amorphous As34Te66
functional: r2SCAN+rVV10
remark: a learned potential made the glass; its conductivities tend to be high
amorphous limit of thermal conductivity (Cahill–Pohl) at room temperature: 0.24 W/mK
high-temperature minimum thermal conductivity (Cahill model): 0.24 W/mK
longitudinal acoustic velocity: 2.18 km/s
transverse sound velocity: 1.18 km/s

Cs2Sn(IO3)6 (R-3, #148), 600 K
functional: r²SCAN
grain-interior phonon thermal conductivity parallel to a at 100 nm grain size: 0.69 W/mK
lattice thermal conductivity κL of an individual 100 nm crystallite along the b axis: 0.69 W/mK
grain-interior phonon thermal conductivity parallel to c at 100 nm grain size: 0.76 W/mK

RuSb2 (110) with a ThSe2 (100) overlayer
functional: r2SCAN+rVV10 with HSE06 band edges
valence-band offset (ThSe2 minus RuSb2): -0.387 eV
conduction-band offset (ThSe2 minus RuSb2): 0.142 eV

cubic TaN (100)/cubic C (111) interface
functional: r2SCAN+rVV10
shortest nearest-neighbor distance across the interface: 1.49 angstrom

ordered MgS0.25Se0.75 (Pmm2, #25)
functional: BLYP+D3(BJ)
electron effective mass: 0.22 m_0

C3H6N8 (P-1, #2), external pressure of 1 GPa
functional: r²SCAN
electron effective mass: 4.24 m_0

La8Co3Ru (Cm), 99Ru Mössbauer spectrum
functional: r²SCAN
Ru IS vs. Ru metal: 0.10 mm/s
Ru Mössbauer quadrupole coupling constant e²qQ: -0.16 mm/s
electric field gradient Vzz at Ru: -2.07 ×10²¹ V/m²
asymmetry parameter of the electric field gradient at Ru: 0.15

Sr3Pd2Ag2Ge4 (Immm, #71)
functional: r²SCAN
mean atoms-in-molecules (AIM) basin volume for Sr: 19.5 Å³
mean atoms-in-molecules (AIM) basin volume for Pd: 21.2 Å³
mean atoms-in-molecules (AIM) basin volume for Ag: 27.4 Å³
mean atoms-in-molecules (AIM) basin volume for Ge: 24.3 Å³

Sc8AsSe4S3 (R-3m, #166)
functional: r²SCAN
nearest-neighbour bond length d(Sc–S): 2.59 angstrom
nearest-neighbour bond length d(Sc–As): 2.63 angstrom
nearest-neighbour bond length d(Sc–Se): 2.75 angstrom

YPtAs (P6_3/mmc, #194)
functional: r²SCAN
ρλ product along the least favorable axis: 42.3 ×10⁻¹⁶ Ω m²

Y2PdAu8 (Immm, #71)
functional: r²SCAN
mean atoms-in-molecules (AIM) basin volume for Y: 13.8 Å³
mean atoms-in-molecules (AIM) basin volume for Pd: 16.2 Å³
mean atoms-in-molecules (AIM) basin volume for Au: 21.5 Å³

pyrochlore neodymium stannate, 600 K
functional: r²SCAN
force from third-order IFCs as % of that from second-order IFCs at classical thermal displacements: 20
percent 4-phonon contribution to τ⁻¹ of heat-carrying phonons: 13
coherence contribution to lattice thermal conductivity in percent: 20

Ca2Au3Bi (P6/mmm, #191)
functional: r²SCAN
V/N: 24.1 A^3/atom

PtClBr3 (Cc, #9)
functional: rVV10
lowest zone-center optical phonon frequency (negative if imaginary): 40.36 cm^-1

Ag3(AsF6)I2 (C2/m, #12)
functional: r2SCAN+rVV10
E above hull: 0.0 meV/atom
cohesive energy (E_coh): 3.23 eV per atom
crystal density: 5.52 g/cm³
formation energy with SOC: -1.494 eV per atom

NbV2Sn (P4/mmm, #123)
functional: r2SCAN + SOC
m_orb(V) for M ∥ c: -0.023 μ_B
local orbital moment on V for spin quantisation along the a axis: -0.022 μ_B